formula; symmetry; case; theory; result
V4O5F7; P1; -; r2SCAN+U shifted to the HSE06 gap; "calculated onset above band gap 0.20 eV; onset of direct absorption at 10 per μm 3.10 eV; direct absorption at 589 nm 0.00 per μm; efficiency of an ideal solar cell 0.5 μm thick by direct absorption 6.8 %"
In3Al2B3P8; P222; -; DD-RSH-CAM; calculated band gap 1.13 eV
Zn2Ni2O5; C2/m; -; r2SCAN+U; "largest atomic moment 1.66 μB; lead of parallel spins over the best other order -1.7 meV per magnetic atom"
As2 Co2 Lu1; I4/mmm; -; DFT-HSE06; net magnetic moment 0.38 μB per atom
Ba4 Fe1 O8 Ta1; Cmmm; (041) facet, outermost layer BaO, subsurface half a plane of Fe and 2 O, from the bulk band edges; DFT-HSE06; surface ionization energy 4.00 eV
Na1 Pd1 Pu2 S4; Cmcm; -; DFT-r2SCAN; "states at the Fermi level per eV per atom of its element (Pd 4d) 0.46; states at the Fermi level per eV per atom of its element (Pu 6d) 0.088; states at the Fermi level per eV per atom of its element (Pu 5f) 1.97; states at the Fermi level per eV per atom of its element (S 3p) 0.13"
Cu3 Sb1 Se4; I-42m; -; DFT (LDA); density of states within about 0.4 eV of the Fermi level 0.382 states/eV per atom
Ba2 Mg1 Nb1 O6; Fm-3m; -; DFT-r2SCAN; "mean Bader basin volume (Ba) 21.6 Å³; mean Bader basin volume (Mg) 4.7 Å³; mean Bader basin volume (Nb) 8.7 Å³; mean Bader basin volume (O) 13.5 Å³"
Pt3 Rb2 S6 U1; Fmmm; -; DFT-r2SCAN; "elastic constant (C11) 70.2 GPa; elastic constant (C12) 11.5 GPa; elastic constant (C13) 40.2 GPa; elastic constant (C22) 27.9 GPa; elastic constant (C23) 12.1 GPa; elastic constant (C33) 73.4 GPa"
Mo1 S10 Ta4; Cm; -; r2SCAN+rVV10; "barrier to sliding 1.68 meV/Å²; barrier to sliding, at the harder gap if there are two 1.68 meV/Å²"
F10 Sr1 Te2; C2/c; -; r2SCAN+rVV10; volume 13.8 Å³ per atom
Ge4 La10 N3; I4/mmm; -; DFT-r2SCAN; bulk modulus 69 GPa
Al1 As2 Na3; Ibam; temperature: 300; DFT-HSE06; lattice thermal conductivity along c at 300 K by the Boltzmann equation in HSE06 1.32 W/(m K)
Ag1 Ca2 O6 Ta1; P2_1/m; -; DFT-r2SCAN; elastic constant (C46) -0.3 GPa
C16H16BrNO5; P2_1; -; r2SCAN+rVV10; mean electron effective mass 18.00 electron masses
LaSc0.75Al0.25O3/KTaO3 heterojunction on a (001) KTaO3 substrate; -; -; a dielectric-dependent hybrid with spin–orbit coupling; "hole barrier from the first layer into the second 0.087 eV; calculated first layer's gap 6.283 eV; calculated second layer's gap 3.775 eV"